DFT results

crystal & symmetry & functional & remark & highest zone-center phonon frequency [cm-1] \\
\hline
Mg2Pb2SeTe3 & P-4m2 & r²SCAN & without LO-TO splitting & 263 \\
orthorhombic Gd₇LuO₁₂ & I2₁2₁2₁ & r²SCAN & without LO-TO splitting & 576 \\